At the r2SCAN level, BaMg3In2 (space group #12) shows a C11 of 48.7 GPa, a C12 of 23.4 GPa, a C13 of 32.6 GPa, a C22 of 57.2 GPa, a C23 of 27.3 GPa and a C33 of 44.7 GPa.

At the r2SCAN level, Rb2GeB4O9 (space group P21) shows an E(VB) − E(VB−1) of 0.00 eV.

According to r2SCAN, LaCrSi2 (space group #63) has an occupation n_5d per La atom of 2.3, a barycentre of the filled part of the La 5d band referenced to the Fermi energy of -2.61 eV, an occupation n_4f per La atom of 0.2, a barycentre of the filled part of the La 4f band referenced to the Fermi energy of -1.79 eV, an occupation n_3d per Cr atom of 5.0 and a barycentre of the filled part of the Cr 3d band referenced to the Fermi energy of -2.08 eV.

According to r2SCAN+rVV10, AlSbSe4 (space group C2/m) (at 300 K) has a median group velocity of heat-carrying phonons along the direction of highest thermal conductivity of 2.1 km/s and a median relaxation time of heat-carrying phonons along the highest-κ direction of 10 ps.

At the r2SCAN+U level, SmCrTeO6 (space group #163) (at 600 K) shows a lattice contribution to the thermal conductivity of 4.6 W/m-K, a κ_L (isotopically pure) of 4.6 W/m-K, a phonon thermal conductivity for a grain size of 100 nm of 3.7 W/m-K, a thermal diffusivity due to phonons of 1.5 mm²/s, a C_V/V of 2.98 MJ/(m³ K) and a specific-heat-weighted anharmonic phonon linewidth in percent of frequency of 2.0.

According to r2SCAN, the (001) surface plane of Tm3Ir (space group #62) (terminated by Ir over Tm) has a Δz of surface Ir (positive away from the slab center) of -0.69 angstrom.

At the r2SCAN+U level, BiCr2TiO8 (space group Cmmm) shows an occupation n_6s per Bi atom of 1.0, a barycentre of the filled part of the Bi 6s band referenced to the Fermi energy of -9.94 eV, an occupation n_6p per Bi atom of 1.0, a barycentre of the filled part of the Bi 6p band referenced to the Fermi energy of -5.33 eV, an occupation n_3d per Cr atom of 4.0 and a barycentre of the filled part of the Cr 3d band referenced to the Fermi energy of -2.80 eV.

According to SevenNet-0+D3(BJ) (machine-learned potential), In2SnI6 (space group #146) has a lowest zone-center optical phonon frequency (negative if imaginary) of 23.52 cm-1.